Calculated properties

At the HSE level, Sc2TlK3S6 [C2/m] shows a volume of the conventional unit cell (24 atoms) of 572.4 Å³. At the GGA-PBEsol level, NiRe3Y2Si4 [P-4m2] shows a volume of the unit cell (10 atoms) of 162.3 Å³ and a volume per atom of 16.23 Å³. According to r²SCAN, GeF3 [P21/c] has a volume of the conventional unit cell (32 atoms) of 451.8 Å³. According to r²SCAN, NaBaTiBiO6 [F-43m] has a unit cell volume (40 atoms) of 532.7 Å³ and a volume per atom of 13.32 Å³. According to HSE12, Ga3P2Sb [Cm] has a unit-cell volume of 549.4 Å³ and a number of formula units Z of 4. According to DFT-LDA, WTiCN [P3m1] has a volume of the conventional unit cell (4 atoms) of 39.30 Å³. At the r²SCAN level, Ir8CoCr2 [C2/m] shows a unit-cell volume (Z = 2) of 301.6 Å³ and a volume per atom of 13.71 Å³. At the PET-OMat-S (machine-learned potential) level, GaSb shows a unit-cell volume of 240.1 Å³ and a number of formula units Z of 4. At the PET-MAD-S 1.6 (machine-learned potential) level, Mo2SbP [Pmn21] shows a unit cell volume of 135.8 Å³ and a number of formula units Z of 2. According to r²SCAN, IrAsTe [Pca21] has a unit cell volume (Z = 4) of 239.4 Å³. At the GGA-PBE level, MoWO6 [Fm-3m] shows a conventional cell volume of 448.3 Å³, a number of formula units Z of 4 and a volume per atom of 14.01 Å³. At the rev-vdW-DF2 level, RuNbSi [P-6m2] shows a volume of the conventional unit cell (3 atoms) of 44.98 Å³.